Simulation summary

Compound, Space group, Case, Method, Remark, Result
rhombohedral strontium calcium tin sulfide (Sr3Ca3SnS8), R-3m, -, r2SCAN+rVV10, -, valence-band separation Ev1 − Ev2 0.00 eV
monoclinic Cs3Pb2(CO3)3I, C2/m, -, r2SCAN shifted to the HSE06 gap, -, refractive index n for 589 nm light polarised nearly normal to the b–c plane 1.76; refractive index at 589 nm for light polarized along b 1.80; refractive index n for 589 nm light polarised at 7° to the c axis 1.85
orthorhombic C12H8N4O, Fdd2, -, r2SCAN+rVV10, -, B0 12 GPa
BaMgGeS4, Fdd2, -, r2SCAN+rVV10, -, electron effective mass m* 1.20 m_e
ordered Hf0.5Zr0.5O2, Cmmm, +2.25% shear strain between [100] and [001], r2SCAN meta-GGA, doubtful, electron effective mass m* 0.87 m_e
BaIn6Sn2, P4/mmm, 119Sn Mössbauer spectrum, r2SCAN meta-GGA, -, δ(Sn) relative to CaSnO3 or SnO2 2.34 mm/s; quadrupole splitting (QS) at the Sn site -0.97 mm/s; Vzz at the Sn nucleus 11.7 ×10²¹ V/m²; EFG asymmetry (Sn) 0.00
tetragonal Sc-Pt-Cd compound ScPt6Cd, P4/mmm, -, r2SCAN meta-GGA, -, DOS within ~0.2 eV of EF 0.808 states/eV per atom; Hill-averaged shear modulus GH 79.73 GPa; Young's modulus (Voigt–Reuss–Hill average) 212.7 GPa; C11 294.7 GPa; C12 174.7 GPa; C13 173.2 GPa
monoclinic cesium bismuth indium sulfide (Cs2BiInS4), P2/c, -, r2SCAN+rVV10, -, enthalpy of formation -1.01 eV per atom
SrNi2Zn2, I4/mmm, -, r2SCAN meta-GGA, -, bare Drude plasma energy 4.29 eV; smallest principal value of unscreened ħω_p 3.77 eV; lowest plasmon frequency 11.27 eV; −Re(ε)/Im(ε) at a wavelength of 633 nm 0.34; solar absorptivity of the opaque material 37 %; daylight transmittance of a 10 nm film 24 %
triclinic MoC4O4F6, P-1, -, r2SCAN+U+rVV10, -, enthalpy of formation -1.54 eV per atom
chalcopyrite MgSnAs2, I-42d, -, phonons at Γ and the response to a field (r2SCAN), -, εs (AMSET input) 12.1; effective energy of the polar optical phonons 31 meV
L10 AuCu, -, "(101) surface, 6.6 Å film", HSE06 hybrid DFT, -, E_vac − EF 4.87 eV